compound; space group; theory; result
HgCaRb2F6; P2_1/c, #14; r2SCAN; "unit cell volume (20 atoms) 358.0 Å³; volume per atom 17.90 Å³"
Ti4V2In3N3; C2/c; r2SCAN; unit cell volume (48 atoms) 670.6 Å³
MgAl2O4; C2221; r2SCAN; unit cell volume (28 atoms) 345.5 Å³
TiCu; Cmmm; TPSS; "unit cell volume 111.7 Å³; number of formula units Z 4"
rock salt BiLu; -; PET-OMAD-S (machine-learned potential); unit cell volume (Z = 4) 238.7 Å³
VO2F; Pmn2_1, #31; r²SCAN+U; unit cell volume (Z = 4) 193.0 Å³
Ga3AlN4; P-43m, #215; GFN1-xTB (tight binding); "unit cell volume 102.0 Å³; number of formula units Z 1; volume per atom 12.75 Å³"
AlCaLiF6; P312, #149; PBEsol; "unit cell volume 104.3 Å³; number of formula units Z 1"
TiNb7; P4/mmm; r2SCAN; unit cell volume (Z = 1) 142.9 Å³
CuSn; R-3m, #166; r²SCAN+rVV10; "unit cell volume (hexagonal axes) 110.3 Å³; number of formula units Z 3"
CoRu2Sb; Fm-3m; LDA; "unit cell volume 223.0 Å³; number of formula units Z 4; volume per atom 13.94 Å³"
CaYCuSi; F-43m; HSEsol; "unit cell volume 337.7 Å³; number of atoms in the cell 16"
TaCa3CAs2; P-6m2, #187; MACE-MPA-0 (machine-learned potential); unit cell volume (7 atoms) 159.2 Å³
W4Ta2C5N; Cm, #8; PET-OMat-S (machine-learned potential); unit cell volume (24 atoms) 259.8 Å³
AlZn3Mg2; R-3m, #166; HSE06; "unit cell volume (hexagonal axes) 311.6 Å³; number of atoms in the cell 18"
AlNi2Hf2; P4/mbm, #127; r2SCAN; unit cell volume (10 atoms) 158.0 Å³